Computed values

crystal; symmetry; method; result
beta-PdZn; P4/mmm, No. 123; vdW-DF3-opt1; "unit cell volume 27.65 Å³; number of atoms in the cell 2"
orthorhombic NiRuSi₃V; Pmm2, No. 25; MACE-MPA-0 (machine-learned potential); "cell volume 87.98 Å³; number of formula units Z 1"
trigonal Al₂Co₃Fe; P3̄m1, No. 164; PET-OMat-S (machine-learned potential); "cell volume V 69.43 Å³; number of formula units Z 1"
monoclinic KMo₂TcTe₃; P2₁/m, No. 11; r2SCAN+rVV10; cell volume (14 atoms) 363.0 Å³
monoclinic Se₅Te₃W₄; Cm, No. 8; optB88-vdW; "conventional cell volume 569.7 Å³; number of formula units Z 2"
C14H24Cl2N4O10; P-1; r2SCAN+rVV10; "volume of the conventional unit cell 488.2 Å³; number of atoms in the cell 54"
orthorhombic Na₂S₂SnTe; Imm2, No. 44; PET-OMat-S (machine-learned potential); volume of the unit cell (12 atoms) 394.6 Å³
Heusler InMgPd₂; -; SevenNet-0 (machine-learned potential); "unit cell volume 274.5 Å³; number of atoms in the cell 16"
antifluorite potassium selenide; Fm3̄m, No. 225; GGA-PBEsol; "unit cell volume 442.2 Å³; number of formula units Z 4"
tetragonal Hf₁₆Mg₁₅N₃₂Os; P4̄m2, No. 115; r2SCANh; "cell volume V (64 atoms) 705.9 Å³; volume per atom 11.03 Å³"
tetragonal Ge₂Ru₂Sr; I4/mmm, No. 139; rev-vdW-DF2; volume of the unit cell (Z = 2) 195.4 Å³
orthorhombic CCr₄N₃Nb₄; Amm2, No. 38; rSCAN; "cell volume V 271.7 Å³; number of formula units Z 2; volume per atom 11.32 Å³"
La2Ir2Si; C2/c; r²SCAN; "unit cell volume 434.6 Å³; number of atoms in the cell 20"
cubic AlB₃N₄; P4̄3m, No. 215; GGA-PBEsol; unit cell volume (Z = 1) 55.78 Å³
monoclinic GeO₅SrZr; C2/c, No. 15; r²SCAN; "cell volume V (Z = 4) 453.1 Å³; volume per atom 14.16 Å³"
monoclinic scandium oxyiodide (ScOI); C2/m, No. 12; LDA; "conventional cell volume (24 atoms) 509.6 Å³; volume per atom 21.23 Å³"